Formula  Symmetry  Case  Functional  Remark  Result  observed
Fe3TiSi2  P-3m1  -  PET-OMAD-S (machine-learned potential)  doubtful: differences from other cells or methods may come from unequal k-meshes, smearings or other settings  298.15 K entropy 118.62 J/(mol K)  -
A15 Nb3Rh  -  -  PET-OMAD-S (machine-learned potential)  -  lowest zone-centre optic mode frequency (negative when imaginary) 107.7 1/cm; average linear CTE at room temperature 7.416 ppm/K; average Grüneisen parameter at room temperature 1.704; C_p at room temperature 97.04 J/(mol K); 298.15 K entropy 145.52 J/(mol K)  -
tetragonal PdO  P42/mmc  -  PBEsol  -  average linear CTE at room temperature 5.218 ppm/K; average Grüneisen parameter at room temperature 1.058; C_p at room temperature 38.44 J/(mol K); 298.15 K entropy 40.70 J/(mol K)  linear thermal expansion coefficient = 7.7 10⁻⁶/K (tetragonal, along c, 293 to 1023 K), heat capacity = 7.53 cal/(mol K) (298 K), standard entropy = 39.3 J/(mol K) (298 K)
Ta2WCN2  Amm2  -  a learned potential, harmonic, at constant volume, without any electrons' part, on a structure that the potential relaxed and DFT didn't  -  lattice specific heat C_v at 298 K (harmonic phonons, ML potential) 104.4 J/(mol K)  -
a-Ge–As–Se (47 at.% Ge, 8 at.% As and 45 at.% Se)  -  -  r2SCAN+rVV10  a learned potential made the glass  phonon entropy S_ph (T = 300 K) 4.70 k_B per atom; zero point energy E_ZP 27.4 meV atom⁻¹  -
GaVO4  C2/m  -  r2SCAN, quasi-harmonic to first order, at constant pressure, with the electrons' part, if any  -  C_P (r²SCAN, T = 300 K) 109.8 J/(mol K)  -
a-HfMgLaOx (Hf:Mg:La = 76:19:5)  -  -  r2SCAN+rVV10  a learned potential made the glass  phonon entropy S_ph (T = 300 K) 2.42 k_B per atom; zero point energy E_ZP 67.1 meV atom⁻¹  -
vanadium aluminium carbide (V2AlC)  R-3m  -  r²SCAN  -  ΔE_hull 95 meV atom⁻¹; cohesive energy of the solid 5.63 eV atom⁻¹; DOS at E_F 0.88 per eV per atom; bare Sommerfeld coefficient 8.24 mJ/(mol K²); density ρ 4.84 g/cm3  V2AlC (211 MAX phase, P63/mmc): density = 4.82 g/cm³ (theoretical density from lattice parameters); V2AlC (MAX phase, P63/mmc): Sommerfeld coefficient = 9.08 mJ/(mol K²) (low-temperature heat capacity)
TiCrMo2C2N2  P-3m1  -  PBEsol+DMFT  -  Sommerfeld coefficient γ 15.504 mJ/(mol K²)  -
V6PtAu  Pm-3  -  r²SCAN  -  ΔE_hull 22 meV atom⁻¹; cohesive energy of the solid 4.94 eV atom⁻¹; DOS at E_F 0.85 per eV per atom; bare Sommerfeld coefficient 16.00 mJ/(mol K²); density ρ 10.24 g/cm3; formation energy per atom including spin-orbit coupling -0.327 eV atom⁻¹  -
Ga2CrVO6  R3  -  r2SCAN+U  -  vibrational entropy S_vib at T = 50 K 5 J/(mol K); vibrational entropy S_vib at T = 100 K 27 J/(mol K); vibrational entropy S_vib at T = 200 K 94 J/(mol K); vibrational entropy S_vib at T = 298 K 158 J/(mol K); vibrational entropy S_vib at T = 600 K 305 J/(mol K); vibrational entropy S_vib at T = 1000 K 426 J/(mol K)  -
BaOsO3  Pm-3m  -  r2SCAN, quasi-harmonic to first order, at constant pressure, with the electrons' part, if any  -  C_P (r²SCAN, T = 300 K) 108.0 J/(mol K)  -
V5NiPt4  P4/mmm  -  r²SCAN  -  ΔE_hull 66 meV atom⁻¹; cohesive energy of the solid 5.60 eV atom⁻¹; DOS at E_F 0.69 per eV per atom; bare Sommerfeld coefficient 16.4 mJ/(mol K²); density ρ 13.18 g/cm3; formation energy per atom including spin-orbit coupling -0.524 eV atom⁻¹  -
ErFe2Si2  I4/mmm  -  PBEsol+DMFT  -  Sommerfeld coefficient γ 16.530 mJ/(mol K²)  -
a-Si-B-O-N (cation ratio Si:B = 59:41, N/(N+O) = 0.52)  -  -  r2SCAN+rVV10  a learned potential made the glass; the cells have voids  phonon entropy S_ph (T = 300 K) 1.31 k_B per atom; zero point energy E_ZP 120 meV atom⁻¹  -
GdY2Mg3Ru2Pt  Amm2  -  r²SCAN  -  ΔE_hull 0.0 meV atom⁻¹; cohesive energy of the solid 4.46 eV atom⁻¹; DOS at E_F 0.30 per eV per atom; bare Sommerfeld coefficient 6.39 mJ/(mol K²); density ρ 7.20 g/cm3; formation energy per atom including spin-orbit coupling -0.486 eV atom⁻¹  -
La2ScIn2  P4/mbm  -  r²SCAN  -  ΔE_hull 56 meV atom⁻¹; cohesive energy of the solid 3.84 eV atom⁻¹; DOS at E_F 0.56 per eV per atom; bare Sommerfeld coefficient 6.65 mJ/(mol K²); density ρ 5.87 g/cm3  -
TiVCo2As2  P-4m2  -  PBEsol+DMFT  -  Sommerfeld coefficient γ 38.934 mJ/(mol K²)  -
Na2MnSiO4  Pc  -  r2SCAN+U  -  constant-volume heat capacity at 50 K 24.8 J/(mol K); constant-volume heat capacity at 100 K 67.2 J/(mol K); constant-volume heat capacity at 200 K 120.8 J/(mol K); constant-volume heat capacity at 298 K 148.8 J/(mol K); constant-volume heat capacity at 600 K 181.6 J/(mol K); constant-volume heat capacity at 1000 K 192.8 J/(mol K)  -
cubic perovskite BaNbO3  -  ε_biax = +1% in the (111) plane  PBEsol+DMFT  -  Sommerfeld coefficient γ 4.620 mJ/(mol K²)  -
CoC2O4·2H2O  C2/c  -  r2SCAN+U+rVV10  -  constant-volume heat capacity at 50 K 26 J/(mol K); constant-volume heat capacity at 100 K 70 J/(mol K); constant-volume heat capacity at 200 K 130 J/(mol K); constant-volume heat capacity at 298 K 169 J/(mol K); constant-volume heat capacity at 600 K 233 J/(mol K); constant-volume heat capacity at 1000 K 270 J/(mol K)  -
K2MnP2S6  P21/c  -  r2SCAN+rVV10  -  constant-volume heat capacity at 50 K 84 J/(mol K); constant-volume heat capacity at 100 K 152 J/(mol K); constant-volume heat capacity at 200 K 213 J/(mol K); constant-volume heat capacity at 298 K 240 J/(mol K); constant-volume heat capacity at 600 K 264 J/(mol K); constant-volume heat capacity at 1000 K 271 J/(mol K)  -
Gd3Pt2Tl3  P-62m  -  r²SCAN  -  ΔE_hull 0.0 meV atom⁻¹; cohesive energy of the solid 4.52 eV atom⁻¹; DOS at E_F 0.52 per eV per atom; bare Sommerfeld coefficient 9.84 mJ/(mol K²); density ρ 12.59 g/cm3; formation energy per atom including spin-orbit coupling -0.820 eV atom⁻¹  -
YMgGa  P-62m  -  r²SCAN  -  ΔE_hull 0.0 meV atom⁻¹; cohesive energy of the solid 3.47 eV atom⁻¹; DOS at E_F 0.11 per eV per atom; bare Sommerfeld coefficient 0.75 mJ/(mol K²); density ρ 4.50 g/cm3  -